DFT results

formula, symmetry, functional, remark, result
InGa3As3P, Cm, r2SCAN, -, unit-cell volume 376.0 Å³; number of atoms in the cell 16
V3Hg, "Pm-3n, cubic", rMS-RPBEl, doubtful, unit-cell volume (Z = 2) 120.8 Å³
KBe2BO3F2, "R32, rhombohedral", SevenNet-l3i5 (machine-learned potential), -, unit-cell volume (hexagonal axes) 335.7 Å³; number of formula units Z 3
ZrSiGe, "F222, orthorhombic", PBEsol, -, unit-cell volume 405.8 Å³; number of formula units Z 8